DFT results

We ran r2SCAN on a neutral Cd-on-Pb antisite defect in Pb$_{2}$CdSe$_{2}$Te [P$\bar{3}$m1] (relative to the pure elements, supercell of 24 atoms) and found that its ΔE$_{f}$ is 0.22 eV.
When a neutral Mg-on-Na antisite defect in NaMgSO$_{4}$F [C2/c] (relative to the pure elements, supercell of 32 atoms) is calculated with WC (remark: doubtful: it includes the strain energy of another functional's geometry), the ΔE$_{f}$ is 2.85 eV.
We ran r2SCAN on the neutral As vacancy in rock salt TmAs [Fm$\bar{3}$m] (As-rich conditions) and found that its ΔE$_{f}$ is 3.77 eV.
We ran r2SCAN+rVV10 on the neutral S vacancy in rubidium potassium sulfide (RbKS) [Pnma] (S-rich conditions) and found that its ΔE$_{f}$ is 4.66 eV.